Computed values

orthorhombic Mo3Lu2O12, molybdenum antisite on the lutetium site (Mo_Lu) | r2SCAN with HSE06 band edges | unpaired electrons (charge +3) 0.00 | unpaired electrons (charge +2) 1 | unpaired electrons (charge +1) 2 | unpaired electrons (charge 0) 3
orthorhombic Fe2Mn3Ge3 [Fmmm, #69] | PBEsol | energy of mixing from Mn5Ge3 and Fe5Ge3 in the Im-3m structure -28.48 meV/atom | shear modulus (Hill average) 112.6 GPa | Young's modulus (Hill average) 289.8 GPa | highest zone-centre vibration of the computed cell 325.9 cm⁻¹ | Poisson's ratio (Hill average) 0.287 | longitudinal speed of sound in a polycrystal 6.471 km/s
tetragonal PdNi2 [I4/mmm, #139] | r2SCAN with spin–orbit coupling | spin magnetisation 0.60 T
monoclinic Pd2Ni2Ti3As4 [Pm, #6] | r²SCAN | electrons per atom (filled shells, Ti 3d) 2.9 | band centre from the Fermi level (filled shells, Ti 3d) -2.34 eV | electrons per atom (filled shells, Ni 3d) 8.9 | band centre from the Fermi level (filled shells, Ni 3d) -2.21 eV | electrons per atom (filled shells, Pd 4d) 9.2 | band centre from the Fermi level (filled shells, Pd 4d) -3.84 eV
Hf2TiN [Immm] | r²SCAN | mean phonon frequency (Hf) 125 cm-1 | mean phonon frequency (Ti) 242 cm-1 | mean phonon frequency (N) 528 cm-1
tetragonal Rb2SeI2Cl4 [I4/m, #87], sulfur replacing chlorine (S_Cl), chemical potentials set by the host's decomposition products | r2SCAN+rVV10 with HSE06 band edges | formation energy with Fermi level at valence band top (charge +1) 0.42 eV | formation energy with Fermi level at valence band top (charge 0) 0.82 eV | formation energy with Fermi level at valence band top (charge -1) 2.02 eV
monoclinic Sn2K2S5 [C2/c, #15], geometry: r2SCAN-rVV10 | HSE06 | computed least direct gap 2.62 eV
P63/mmc Os(0001) on Pnma ScAlO3(100) | r2SCAN+rVV10 | shortest distance across 2.11 Å | interface dipole 1.45 eV
cubic SnMgBa2 [Fm-3m, #225] | r²SCAN (remark: metallic, and in good metals electrons carry most of the heat) | bulk over shear modulus 1.56 | longitudinal sound speed 3.16 km/s | transverse sound speed 1.86 km/s | mean sound speed 2.06 km/s | Debye temperature 181 K | minimum lattice thermal conductivity 0.33 W/(m K)
Ca2Ni4ZnAs3 [P-4m2] | r²SCAN | colour CIELAB (L*) 78 | colour CIELAB (a*) 1 | colour CIELAB (b*) 10 | colour CIELAB (C*) 10
rhombohedral TlOsBr6 [R-3m, #166], +1.5% strain along [11-20], no Poisson relaxation | PBEsol | largest spin moment on one atom 1.624 μB | energy relative to the unstrained cell 0.165 meV/atom | uniaxial stress, positive in tension 0.176 GPa
tetragonal Ir4Ru4Co [I4/mmm, #139], 99Ru Mössbauer spectrum | r²SCAN | isomer shift against Ru metal (Ru) -0.05 mm/s | quadrupole coupling (Ru) 0.16 mm/s | field gradient Vzz (Ru) 2.02 ×10²¹ V/m² | field gradient's asymmetry (Ru) 0.18
orthorhombic Rh2Ti [Cmmm, #65], (001) biaxial strain, ε_∥ = +1%, ε_⊥ = 0 | PBEsol (remark: without LO-TO splitting) | highest zone-center phonon frequency 269 cm⁻¹
orthorhombic GaNaCs2P2 [Ibam, #72] | r2SCAN+rVV10 shifted to the HSE06 gap | refractive index at long wavelengths 2.54 | electronic permittivity 6.43 | refractive index at 589 nm 2.85 | birefringence at long wavelengths 0.157 | birefringence at 589 nm 0.263 | onset of direct absorption at 1 per μm 2.37 eV
tetragonal AlNb5Ta2 [I4/mmm, #139] | r²SCAN | bulk modulus 173 GPa
rhombohedral Al4NP3 [R3m, #160], (11-20) slab, d_slab = 9.2 Å | LDA (remark: doubtful: it includes the strain energy of another functional's geometry) | surface energy 0.66 J/m²
tetragonal Cu2LaSb2O4Se2 [I4/mmm, #139] | r2SCAN+rVV10 | unscreened plasma energy of free electrons 2.01 eV | least unscreened plasma energy over polarisations 0.58 eV | lowest plasmon 1.11 eV | width of clear window above plasmon 0.20 eV | sunlight absorbed by an opaque piece 70 % | daylight through a 10 nm film 62 %
orthorhombic AgLaBaSe2S [Cmcm, #63], yttrium replacing barium (Y_Ba), growth conditions most conducive to defect formation | r2SCAN+rVV10 with HSE06 band edges (remark: further charges may be stable) | formation energy with Fermi level in mid gap 1.57 eV
tetragonal Bi2YbCaK2 [P-4m2, #115] | HSE06 | computed band gap 1.30 eV
trigonal Ru2PtBa6O12Cl2 [P-3m1, #164] | r2SCAN and HSE06 | static dielectric constant 14.0
rhombohedral GaCdAsS [R3m, #160] | r²SCAN | rms displacement at 298 K (S, c) 0.093 Å | rms displacement at 298 K (S, perpendicular to c) 0.110 Å
trigonal AlGaInP3 [P3m1, #156] | SCAN | volume 22.0 Å³ per atom
monoclinic Rh3CrO6 [P21/c, #14] | r2SCAN+U | density 7.46 g/cm³ | energy above competing phases 7 meV/atom
orthorhombic VCrO4 [Pmn21, #31] | HSE06 | computed least direct gap 1.93 eV
tetragonal InNi2La5 [I4/mcm, #140] | r²SCAN | field gradient Vzz (Ni) -4.43 ×10²¹ V/m² | field gradient's asymmetry (Ni) 0.12 | quadrupole coupling size (Ni) 17.3 MHz | highest NQR line (Ni) 8.69 MHz | field gradient Vzz (In) -4.48 ×10²¹ V/m² | field gradient's asymmetry (In) 0.00
tetragonal CoAg2Sr2O2S2 [I4/mmm, #139] | PBEsol | bulk modulus 83 GPa
C6H5ClIN [P212121] | r2SCAN with spin–orbit coupling | r2SCAN gap with the coupling 3.21 eV
cubic Mo2MgO4 [Fd-3m, #227], at p = 12 GPa | MS-PBEl | density of states within about 0.4 eV of the Fermi level 0.435 states/eV per atom
Zn3In [Cmcm] | r²SCAN | interband ε2 (3 eV) 7.3 | interband ε2 (5 eV) 1.2
orthorhombic GaTaZr [Imma, #74] | rMS-RPBEl | formation energy -0.35 eV per atom
Bi(0001) on Mg-ended KMgF3(001) (cubic perovskite structure) | r2SCAN+rVV10 with HSE06 band edges | electron barrier 4.91 eV
monoclinic MgSiAsP [Cc, #9], holes | HSE06 with spin–orbit coupling | Seebeck coefficient at 600 K (doping 1e+18 per cm³) 600 μV/K | Seebeck coefficient at 600 K (doping 1e+19 per cm³) 408 μV/K | Seebeck coefficient at 600 K (doping 1e+20 per cm³) 251 μV/K | Seebeck coefficient at 600 K (doping 1e+21 per cm³) 132 μV/K